At the r2SCAN level, Au₃Ga₂Bi₂ (space group C2/m, No. 12) shows an elastic constant C11 of 65.8 GPa, an elastic constant C12 of 47.8 GPa, an elastic constant C13 of 49.2 GPa, an elastic constant C22 of 121 GPa, an elastic constant C23 of 45.0 GPa and an elastic constant C33 of 89.3 GPa. According to PET-OMat-S (machine-learned potential), Nb₂RhCu₃Al₂ (space group P3m1, No. 156) has an elastic constant C44 of 63.49 GPa, a Poisson's ratio (Voigt–Reuss–Hill average) of 0.307, a polycrystalline P-wave velocity of 5.724 km/s, a polycrystalline shear wave velocity of 3.019 km/s and a Debye temperature ΘD from the average sound velocity of 408.5 K. At the r2SCAN level, PdAg₂Au (space group P4/mmm, No. 123) shows an absorption cross section per unit volume of a small sphere in water from 400 to 700 nm of 23 μm²/μm³ and an absorption cross section per unit volume of a small sphere in water from 700 to 1350 nm of 5.5 μm²/μm³. According to r2SCAN, Ba₃Mg₂In (space group Cmmm, No. 65) has a bulk modulus of 19 GPa.